With DFT (r2SCAN), we obtain for SmMgNi4 (F-43m) (remark: 4f moments left out) a net moment per formula unit of 0.65 μB.
With TPSS, we obtain for AgSbV2O6 (R3) (remark: another spin order may be lower) a net moment per formula unit of 2.0 μB.
Calculations on monoclinic CuO with r2SCAN0 (remark: in its own antiferromagnetic order) yield a total spin moment of 0.00 μB per formula unit.
With hybrid DFT (HSE06), we obtain for LaVO3 (C2/m) a total spin moment per formula unit of 0.00 μB.
With r2SCAN+rVV10, we obtain for HfTeO4 (Pca2_1) a total spin moment per formula unit of 0.00 μB.
With r2SCAN+rVV10, we obtain for Ca2BrCl3 (Pmn2_1) a magnetic moment of 0.00 μB/formula unit.
With DFT (r2SCAN), we obtain for Ra2LaFeO6 (Fm-3m) (remark: not the ground state) a magnetic moment of 3.0 μB per formula unit.
With DFT (r2SCAN), we obtain for Na2SnTeO6 (P-31c) a total magnetic moment per formula unit of 0.00 μB.
With DFT (PBE), we obtain for NiWO4 (P2/c) (remark: other calculations of this phase find no net moment) a magnetic moment of 2.00 μB per formula unit.
Calculations on AgInTe2 (P-3m1) with DFT (r2SCAN) yield a total magnetic moment of 0.00 μB per formula unit.
With DFT (r2SCAN), we obtain for NdB3O6 (C2/c) (remark: 4f moments left out) a net magnetic moment of 0.00 μB per formula unit.
With DFT (PBE), we obtain for TaMoIr2Si2 (Pmc21) (remark: another spin order may be lower) a magnetic moment of 0.57 μB/formula unit.
Calculations on SrCrF6 (R-3m) with SOGGA11 (remark: another spin order may be lower) yield a total spin moment of 2.0 μB per formula unit.
Calculations on Rh2GaAl (P4/mmm) with DFT (r2SCAN) yield a total spin moment per formula unit of 0.00 μB.
Calculations on LaBe13 (Fm-3c) with r2SCAN+rVV10 yield a total magnetic moment per formula unit of 0.00 μB.
Calculations on Al7BN8 (Cm) with r2SCAN+rVV10 yield a total magnetic moment of 0.00 μB per formula unit.